DFT results

At the PET-OMat-S (machine-learned potential) level, RhAl3 (Pm-3m) shows a unit cell volume (4 atoms) of 58.05 Å³.